Calculated properties

- Nb₂TaAu₂ [I4/mmm]: r2SCAN meta-GGA unit cell volume 176.6 Å³, number of atoms in the cell 10, volume per atom 17.66 Å³
- Mn₆NiBi₂ [P6̄2m]: r2SCAN+rVV10 unit cell volume 164.7 Å³, number of atoms in the cell 9
- CsTi3W6Si18N36 [P-6m2]: r2SCAN meta-GGA unit cell volume (Z = 1) 855.0 Å³, volume per atom 13.36 Å³
- ZnSe: PBEsol+D3 unit cell volume 173.2 Å³, number of atoms in the cell 8
- MgZn₃S₄ [P4̄3m]: HISS+SOC unit cell volume 162.3 Å³, number of formula units Z 1, volume per atom 20.29 Å³
- Pa6Ni16Si7 [Fm-3m]: r2SCAN meta-GGA unit cell volume 1631 Å³, number of atoms in the cell 116
- SrMgAg₄Sn₂ [R3̄m]: GGA-PBEsol unit cell volume (hexagonal axes) 520.8 Å³, number of atoms in the cell 24
- Zr₃Mn₂Pd [P4/mmm]: r2SCAN meta-GGA unit cell volume (Z = 1) 101.2 Å³
- CaNiSi₂ [Cmmm]: HSE06 hybrid DFT unit cell volume 266.5 Å³, number of atoms in the cell 16
- ThCr2Si2-type BaCo₂As₂ [I4/mmm]: PET-OMat-S (machine-learned potential) unit cell volume 199.9 Å³, number of atoms in the cell 10
- Sc₄Te₇Se [P1]: GGA-PBEsol unit cell volume 336.4 Å³, number of formula units Z 1
- rock-salt PbTe [Fm3̄m]: PET-OMAD-S (machine-learned potential) unit cell volume 267.2 Å³, number of formula units Z 4